PBEsol gives SrFe2O6 (space group P-31m) (remark: not the ground state) a total magnetic moment per formula unit of 6.00 μB.
HSE06 gives Au3Pd5Co2Fe2 (space group Cm, no. 8) (remark: another spin order may be lower) a magnetic moment of 12.88 μB/formula unit.
r2SCAN gives VWS4 (space group P-6m2, no. 187) (remark: another spin order may be lower) a net magnetic moment of 0.94 μB/formula unit.
r2SCAN predicts that Ni2Sb3As3 (space group R-3, no. 148) has a net moment of 0.00 μB per formula unit.
r²SCAN+rVV10 gives Ba2H3I (space group P-3m1) a net moment of 0.00 μB per formula unit.
PBEsol gives LiCrGe2O6 (space group C2/c) a total spin moment per formula unit of 3.0 μB.
r²SCAN+rVV10 predicts that LiBiBr4 (space group P2/c) has a total magnetic moment of 0.00 μB per formula unit.
r2SCAN predicts that Ga4Bi2O9 (space group Pbam, no. 55) has a total spin moment of 0.00 μB/formula unit.
rVV10 gives MgNi2Cl6 (space group C2/m) (remark: other calculations of this phase find no net moment) a magnetic moment of 4.00 μB per formula unit.
r2SCAN gives TiP-type HfP a magnetic moment of 0.00 μB/formula unit.
r²SCAN+rVV10 gives Sn2Te5 (space group R-3m, no. 166) a total spin moment of 0.00 μB per formula unit.
HSE06 predicts that MoFeCsO5 (space group P2_1, no. 4) has a net moment per formula unit of 0.00 μB.
r²SCAN+rVV10 gives Ga9K7S16 (space group P-1, no. 2) a magnetic moment of 0.00 μB per formula unit.
LDA predicts that L12 Fe3Ge has a total magnetic moment per formula unit of 5.75 μB.
r²SCAN+rVV10 predicts that La3SbS6 (space group P2_1, no. 4) has a magnetic moment of 0.00 μB/formula unit.
r²SCAN+U gives PbCo7B16O32 (space group C2) a net moment of 3.00 μB per formula unit.